DFT results

NiFe(CN₂)₂ (space group P-6m2) was studied in r2SCAN+rVV10, where its cell volume equals 158.6 Å³ and its number of formula units Z equals 2.
Within r²SCAN, NiSi (space group P4/nmm) is found to have a cell volume of 45.44 Å³, a number of atoms in the cell of 4 and a volume per atom of 11.36 Å³.
In₆N₅As (space group P31m) was studied in GFN1-xTB (tight binding), where its cell volume equals 221.5 Å³, its number of formula units Z equals 1 and its volume per atom equals 18.46 Å³.
Within PBE, NbWO4 (space group I-4m2) is found to have a cell volume of 137.6 Å³ and a number of atoms in the cell of 12.
Within r2SCAN+U, Hg₃VTe₂F₆ (space group C2/m) is found to have a cell volume (Z = 2) of 491.3 Å³ and a volume per atom of 20.47 Å³.
InB₄P₅ (space group R3m) was studied in HSE06, where its cell volume (hexagonal axes) equals 416.0 Å³, its number of atoms in the cell equals 30 and its volume per atom equals 13.87 Å³.
AgScSeS (space group R3m) was studied in r²SCAN, where its cell volume (hexagonal axes) equals 248.0 Å³ and its number of formula units Z equals 3.
Within PBEsol, Fe₆PtAu (space group P4/mmm) is found to have a cell volume of 100.9 Å³ and a number of atoms in the cell of 8.
Within PET-MAD-S 1.6 (machine-learned potential), In₄Ga₄SeSTe₆ (space group Pm) is found to have a cell volume (16 atoms) of 421.2 Å³.
Within r²SCAN, Li₃Be₂F₇ (space group R-3) is found to have a cell volume (hexagonal axes) of 410.0 Å³ and a number of atoms in the cell of 36.
CaB2C4 (space group Amm2) was studied in r2SCAN+rVV10, where its cell volume (Z = 2) equals 157.4 Å³.
In₆N₃PAs₂ (space group P3m1) was studied in PBEsol, where its cell volume equals 499.9 Å³ and its number of atoms in the cell equals 24.
Li₃Dy₂HoSe₆ (space group C2/m) was studied in r²SCAN, where its cell volume equals 552.0 Å³ and its number of atoms in the cell equals 24.
Within vdW-DF2, LaCuIrP₂ (space group I-4m2) (remark: doubtful: it relaxed to a cell whose proportions differ from the given one's by over 8%) is found to have a cell volume of 193.4 Å³ and a number of atoms in the cell of 10.
Within r²SCAN, La₃NiGe₅ (space group R32) is found to have a cell volume (hexagonal axes, 27 atoms) of 611.8 Å³.
TaSCl3 (space group Immm) was studied in PBE, where its cell volume (Z = 4) equals 625.2 Å³ and its volume per atom equals 31.26 Å³.
Rb3AsF6 (space group R3) was studied in r²SCAN, where its cell volume (hexagonal axes, 30 atoms) equals 589.2 Å³.
Within r²SCAN, Cu₁₀ZnAl₇Ti₂Se₂₀ (space group I-4) is found to have a cell volume (Z = 2) of 1745 Å³.
Within RPBE, Cu₂InAlO₄ (space group P-3m1) is found to have a cell volume of 100.7 Å³ and a number of atoms in the cell of 8.
CaSnSeO6 (space group P312) was studied in r²SCAN, where its cell volume (Z = 1) equals 114.1 Å³.
La₅YAu₄In₂ (space group I4mm) was studied in HSE06, where its cell volume equals 664.5 Å³ and its number of atoms in the cell equals 24.
Within SevenNet-l3i5 (machine-learned potential), Na₂TaNbO₆ (space group Pm) is found to have a cell volume (10 atoms) of 128.6 Å³.
cubic YSn₃ was studied in PBEsol, where its cell volume equals 99.87 Å³ and its number of atoms in the cell equals 4.
Within r²SCAN, Y₂GaGe (space group Amm2) is found to have a cell volume (Z = 2) of 185.8 Å³.
Within SCAN, GaO (space group P6₃mc) is found to have a cell volume (4 atoms) of 53.21 Å³ and a volume per atom of 13.30 Å³.
Within PET-OMAD-S+D3(BJ) (machine-learned potential), InTe (space group P-6m2) is found to have a cell volume (8 atoms) of 261.3 Å³.
Rb₂H₂S (space group C2/c) was studied in SevenNet-l3i5+D3(BJ) (machine-learned potential), where its cell volume equals 442.1 Å³ and its number of atoms in the cell equals 20.
Within r2SCAN-L, HfTiAl₂ (space group P4/mmm) is found to have a cell volume (4 atoms) of 69.02 Å³ and a volume per atom of 17.25 Å³.
Within r²SCAN, LaAgMgSe3 (space group C2/m) is found to have a cell volume (48 atoms) of 1152 Å³ and a volume per atom of 24.00 Å³.
Within r²SCAN, TlCu₆S₄ (space group I4/mmm) is found to have a cell volume of 366.7 Å³ and a number of formula units Z of 2.
Within r²SCAN, body-centered tetragonal In is found to have a cell volume of 52.54 Å³ and a number of atoms in the cell of 2.
YCoIrB₂ (space group I-4m2) was studied in r²SCAN, where its cell volume (Z = 2) equals 129.8 Å³.